First-principles data

compound  symmetry  method  result
tetragonal LuSF  P4/nmm, #129  r2SCAN  volume of the unit cell 92.46 Å³; number of atoms in the cell 6; volume per atom 15.41 Å³
tetragonal YNbO4  I-4m2, #119  PBE  unit-cell volume 179.3 Å³; number of formula units Z 2
cubic Sc2IrCu  Fm-3m, #225  LDA  unit cell volume (16 atoms) 253.1 Å³
tetragonal Mg4ZnS5  I-4m2, #119  PET-OMat-S (machine-learned potential)  cell volume 450.1 Å³; number of formula units Z 2; volume per atom 22.50 Å³
trigonal Ta2W  P-3m1, #164  r2SCAN+SOC  volume of the conventional unit cell (3 atoms) 51.70 Å³; volume per atom 17.23 Å³
LiPtRhO4  Imma  r2SCAN  unit cell volume (28 atoms) 317.2 Å³
rhombohedral Ba2LaSbO6  R-3, #148  r2SCAN  unit cell volume (hexagonal axes, 30 atoms) 484.9 Å³
trigonal SrGaGeH  P3m1, #156  LAK  cell volume (Z = 1) 80.40 Å³; volume per atom 20.10 Å³